Simulation summary

formula & space group & theory & remark & result \\
\hline
Cs2CrPu2Se6 & C2/m & r²SCAN+rVV10 & - & energy above hull (E_hull) 58 meV per atom; E_coh per atom 4.12 eV per atom; DOS(EF) 0.62 per eV per atom; bare electronic specific heat coefficient γ 16.1 mJ/(mol K²); mass per unit volume 5.92 g cm⁻³; energy of formation including the spin-orbit interaction -1.490 eV per atom \\
glassy Ge30As21Se49 (at.%) & - & r²SCAN+rVV10 & a learned potential made the glass & vibrational entropy S_vib at 300 K 4.71 k_B per atom; zero-point energy 28.1 meV per atom \\